Calculated properties

crystal  theory  remark  valence band offset Ev(film) − Ev(substrate) [eV]  conduction band offset Ec(film) − Ec(substrate) [eV]
R-3m RbTbS2(10-14) on P21/c ZnAs2(010)  r2SCAN+rVV10 with HSE06 band edges  4f levels left out  -0.03  2.22